DFT results

Bi2GaCa in P4/mmm
functional: r²SCAN+rVV10
energy above the convex hull: 105 meV/atom
atomization energy per atom: 2.98 eV per atom
density of states at the Fermi energy: 0.36 per eV per atom
unrenormalized Sommerfeld coefficient γ_0: 3.36 mJ/(mol K²)
calculated density: 8.03 g/cm3
formation energy per atom including spin-orbit coupling: -0.390 eV per atom